DFT results

[HSE06 + spin-orbit coupling] Li2CdSiS4 [Pmn21, #31], holes in the valence band: peak relaxation-time-normalized power factor at room temperature = 11 ×10¹⁰ W/(m K² s), peak relaxation-time-normalized power factor at 600 K = 18 ×10¹⁰ W/(m K² s), peak relaxation-time-normalized power factor at 900 K = 23 ×10¹⁰ W/(m K² s)
[HSE06 + spin-orbit coupling] CaTi(SO4)3 [R3c, #161], holes in the valence band (remark: The holes are so heavy that they may hop rather than move in bands, which the calculation assumes): peak relaxation-time-normalized power factor at room temperature = 6.8 ×10¹⁰ W/(m K² s), peak relaxation-time-normalized power factor at 600 K = 5.6 ×10¹⁰ W/(m K² s), peak relaxation-time-normalized power factor at 900 K = 5.0 ×10¹⁰ W/(m K² s)
[r2SCAN + spin-orbit coupling] YTa3O9 [P21/m, #11], free carriers (electrons): peak relaxation-time-normalized power factor at room temperature = 9.9 ×10¹⁰ W/(m K² s), peak relaxation-time-normalized power factor at 600 K = 21 ×10¹⁰ W/(m K² s), peak relaxation-time-normalized power factor at 900 K = 27 ×10¹⁰ W/(m K² s)
[HSE06 + spin-orbit coupling] Li4Sr3Ge2N6 [C2/m, #12], holes in the valence band: peak relaxation-time-normalized power factor at room temperature = 13 ×10¹⁰ W/(m K² s), peak relaxation-time-normalized power factor at 600 K = 27 ×10¹⁰ W/(m K² s), peak relaxation-time-normalized power factor at 900 K = 39 ×10¹⁰ W/(m K² s)
[r2SCAN + spin-orbit coupling] monoclinic lanthanum oxyorthosilicate, holes in the valence band (remark: The holes are so heavy that they may hop rather than move in bands, which the calculation assumes): peak relaxation-time-normalized power factor at room temperature = 15 ×10¹⁰ W/(m K² s), peak relaxation-time-normalized power factor at 600 K = 17 ×10¹⁰ W/(m K² s), peak relaxation-time-normalized power factor at 900 K = 16 ×10¹⁰ W/(m K² s)
[HSE06 + spin-orbit coupling] Ba2ScSbO6 [Fm-3m, #225], holes in the valence band: peak relaxation-time-normalized power factor at room temperature = 34 ×10¹⁰ W/(m K² s), peak relaxation-time-normalized power factor at 600 K = 60 ×10¹⁰ W/(m K² s), peak relaxation-time-normalized power factor at 900 K = 73 ×10¹⁰ W/(m K² s)
[r2SCAN + spin-orbit coupling] Ag2InF5 [Cmcm], holes (remark: The undoped crystal's own electrons and holes change the coefficient by 10 μV/K or more up to 10¹⁸ per cm³ at 900 K, and the second set's often at heavier doping and lower temperature too. Those values hang on the gap, and on giving electrons and holes the same relaxation time. r2SCAN usually makes a gap too narrow. HSE06 gives these bands a gap of 2.95 eV; The holes are so heavy that they may hop rather than move in bands, which the calculation assumes): peak relaxation-time-normalized power factor at room temperature = 11 ×10¹⁰ W/(m K² s), peak relaxation-time-normalized power factor at 600 K = 11 ×10¹⁰ W/(m K² s), peak relaxation-time-normalized power factor at 900 K = 11 ×10¹⁰ W/(m K² s)
[r2SCAN + spin-orbit coupling] NaAl(PO4)F [C2/c], holes: peak relaxation-time-normalized power factor at room temperature = 10 ×10¹⁰ W/(m K² s), peak relaxation-time-normalized power factor at 600 K = 18 ×10¹⁰ W/(m K² s), peak relaxation-time-normalized power factor at 900 K = 21 ×10¹⁰ W/(m K² s)
[HSE06 + spin-orbit coupling] bismuth copper oxysulfide [P4/nmm, #129], holes in the valence band: peak relaxation-time-normalized power factor at room temperature = 25 ×10¹⁰ W/(m K² s), peak relaxation-time-normalized power factor at 600 K = 47 ×10¹⁰ W/(m K² s), peak relaxation-time-normalized power factor at 900 K = 63 ×10¹⁰ W/(m K² s)
[HSE06 + spin-orbit coupling] orthorhombic CaTiO3 [Pnma], holes: peak relaxation-time-normalized power factor at room temperature = 28 ×10¹⁰ W/(m K² s), peak relaxation-time-normalized power factor at 600 K = 49 ×10¹⁰ W/(m K² s), peak relaxation-time-normalized power factor at 900 K = 58 ×10¹⁰ W/(m K² s)
[r2SCAN + spin-orbit coupling] Li2CaHfF8 [I-4], electrons (remark: The electrons are so heavy that they may hop rather than move in bands, which the calculation assumes): peak relaxation-time-normalized power factor at room temperature = 2.3 ×10¹⁰ W/(m K² s), peak relaxation-time-normalized power factor at 600 K = 1.3 ×10¹⁰ W/(m K² s), peak relaxation-time-normalized power factor at 900 K = 0.92 ×10¹⁰ W/(m K² s)
[HSE06 + spin-orbit coupling] Ba2MgGe2O7 [P-421m], electrons: peak relaxation-time-normalized power factor at room temperature = 2.7 ×10¹⁰ W/(m K² s), peak relaxation-time-normalized power factor at 600 K = 7.3 ×10¹⁰ W/(m K² s), peak relaxation-time-normalized power factor at 900 K = 13 ×10¹⁰ W/(m K² s)
[r2SCAN + spin-orbit coupling] BiMgO3 [R3, #146], holes in the valence band (remark: The undoped crystal's own electrons and holes change the coefficient by 10 μV/K or more up to 10¹⁸ per cm³ at 900 K, and the second set's often at heavier doping and lower temperature too. Those values hang on the gap, and on giving electrons and holes the same relaxation time. r2SCAN usually makes a gap too narrow. HSE06 gives these bands a gap of 1.97 eV): peak relaxation-time-normalized power factor at room temperature = 13 ×10¹⁰ W/(m K² s), peak relaxation-time-normalized power factor at 600 K = 22 ×10¹⁰ W/(m K² s), peak relaxation-time-normalized power factor at 900 K = 24 ×10¹⁰ W/(m K² s)
[r2SCAN + spin-orbit coupling] TeSe [P1, #1], free carriers (electrons) (remark: The undoped crystal's own electrons and holes change the coefficient by 10 μV/K or more up to 10¹⁸ per cm³ at 600 K and up to 10¹⁹ at 900 K, and the second set's often at heavier doping and lower temperature too. Those values hang on the gap, and on giving electrons and holes the same relaxation time. r2SCAN usually makes a gap too narrow. HSE06 gives these bands a gap of 0.86 eV): largest ratio of power factor to scattering time at room temperature with a thermopower of at least 100 μV/K in magnitude = 4.0 ×10¹⁰ W/(m K² s)
[HSE06 + spin-orbit coupling] lutetium oxybromide [P4/nmm, #129], free carriers (electrons): largest ratio of power factor to scattering time at room temperature with a thermopower of at least 100 μV/K in magnitude = 4.1 ×10¹⁰ W/(m K² s), largest ratio of power factor to scattering time at 600 K with a thermopower of at least 100 μV/K in magnitude = 14 ×10¹⁰ W/(m K² s), largest ratio of power factor to scattering time at 900 K with a thermopower of at least 100 μV/K in magnitude = 29 ×10¹⁰ W/(m K² s)
[HSE06 + spin-orbit coupling] Mg3PN [P4/mbm], holes: largest ratio of power factor to scattering time at 600 K with a thermopower of at least 100 μV/K in magnitude = 18 ×10¹⁰ W/(m K² s)